[r2SCAN] actinium vanadium oxide (AcVO3) (space group Pm-3m, #221): compression modulus = 193 GPa